Task: estimate the r2SCAN+rVV10 result for Co(ClO₄)₂ in No. 148.
Answer: nearest neighbours (Cl–O) 1.41 Å and nearest neighbours (Co–O) 2.07 Å

Task: estimate the DFT-r2SCAN result for η-Ti₄Fe₂O.
Answer: nearest neighbours (Ti–O) 2.12 Å and nearest neighbours (Ti–Fe) 2.45 Å

Q: What does DFT-r2SCAN give for TiNbPdZn in No. 99?
A: The nearest neighbours (Pd–Zn) is 2.65 Å, the nearest neighbours (Ti–Pd) is 2.76 Å and the nearest neighbours (Nb–Nb) is 2.82 Å.

Q: What does r2SCAN+rVV10 give for K₂SrCd₂S₄ in No. 12?
A: The nearest neighbours (Cd–S) is 2.46 Å, the nearest neighbours (Sr–S) is 2.94 Å and the nearest neighbours (K–S) is 3.32 Å.

Q: What does DFT-r2SCAN give for Ti3Ni2RhGa3 in P-62m?
A: The nearest neighbours (Ni–Ga) is 2.48 Å, the nearest neighbours (Rh–Ga) is 2.56 Å and the nearest neighbours (Ti–Ni) is 2.65 Å.

Q: What does r2SCAN+rVV10 give for La₄Sb₂N₂Se in No. 12?
A: The nearest neighbours (La–N) is 2.26 Å, the nearest neighbours (Sb–Sb) is 2.86 Å and the nearest neighbours (La–Se) is 3.05 Å.

Q: What does DFT-r2SCAN give for ordered Ba₀.₅Ca₀.₅Mg₃ in No. 38?
A: The nearest neighbours (Mg–Mg) is 3.09 Å, the nearest neighbours (Ca–Mg) is 3.48 Å and the nearest neighbours (Ba–Mg) is 3.53 Å.

Task: estimate the DFT-r2SCAN result for BaSrMg2In2 in P-3m1.
Answer: nearest neighbours (Mg–In) 3.01 Å, nearest neighbours (Sr–Mg) 3.44 Å and nearest neighbours (Ba–In) 3.86 Å

Q: What does DFT-r2SCAN give for RbTi2(PO4)3 in R-3c?
A: The nearest neighbours (P–O) is 1.53 Å, the nearest neighbours (Ti–O) is 1.94 Å and the nearest neighbours (Rb–O) is 2.88 Å.

Q: What does DFT-r2SCAN give for NbPt3Al2 in P4/mmm?
A: The nearest neighbours (Pt–Al) is 2.63 Å and the nearest neighbours (Nb–Nb) is 2.83 Å.

Q: What does DFT-r2SCAN give for YRuIn₄ in No. 51?
A: The nearest neighbours (Ru–In) is 2.61 Å and the nearest neighbours (Y–Ru) is 2.91 Å.

Q: What does DFT-r2SCAN give for cubic ZrO₂ in No. 225?
A: The nearest neighbours (Zr–O) is 2.20 Å.

Q: What does DFT-r2SCAN give for Ba3Gd(BO3)3 in R-3?
A: The nearest neighbours (B–O) is 1.37 Å, the nearest neighbours (Gd–O) is 2.28 Å and the nearest neighbours (Ba–O) is 2.66 Å.

Task: estimate the DFT-r2SCAN result for V₄PtGa in No. 36.
Answer: nearest neighbours (V–V) 2.51 Å, nearest neighbours (V–Pt) 2.61 Å and nearest neighbours (V–Ga) 2.63 Å

Q: What does r2SCAN+rVV10 give for Cs₃CeSb₂Te₆ in No. 12?
A: The nearest neighbours (Sb–Te) is 3.10 Å, the nearest neighbours (Ce–Te) is 3.20 Å and the nearest neighbours (Cs–Te) is 3.75 Å.

Q: What does DFT-r2SCAN give for Eu3V2O8 in C2?
A: The nearest neighbours (V–O) is 1.71 Å and the nearest neighbours (Eu–O) is 2.37 Å.